Calculated properties

| crystal | symmetry | functional | imaginary dielectric function ε$_{2}$ (interband only) at 0.5 eV | imaginary dielectric function ε$_{2}$ (interband only) at 0.75 eV | imaginary dielectric function ε$_{2}$ (interband only) at 1 eV | imaginary dielectric function ε$_{2}$ (interband only) at 1.25 eV | imaginary dielectric function ε$_{2}$ (interband only) at 1.5 eV | imaginary dielectric function ε$_{2}$ (interband only) at 2 eV |
|---|---|---|---|---|---|---|---|---|
| La4GeAs2 | I-42d | r²SCAN+rVV10 | 30 | 9.1 | 11 | 19 | 18 | 7.6 |